Q: What does r2SCAN give for the point defect Se<sub>Br</sub> in CaHSBr in P6<sub>3</sub>mc (1 of 18 replaced)?
A: The net spin moment of the cell is 1 μB and the largest spin moment on one atom is 0.693 μB.

Task: estimate the HSE06 result for K$_2$PmSmSe$_4$ in P2/m (remark: 4f levels left out).
Answer: computed band gap 2.63 eV

Q: What does r2SCAN give for AlMn<sub>5</sub>Nb<sub>4</sub> in P4/mmm?
A: The unscreened plasma energy of free electrons is 3.52 eV, the least unscreened plasma energy over polarisations is 1.94 eV, the lowest plasmon is 20.20 eV, the sunlight absorbed by an opaque piece is 40 %, the daylight through a 10 nm film is 14 % and the width of hyperbolic range is 0.00 eV.

Q: What does PBEsol give for TiSe2 in Pbcn (-2.4% biaxial strain in the (001) plane) (remark: doubtful)?
A: The density of states within about 0.4 eV of the Fermi level is 0.382 states/eV per atom.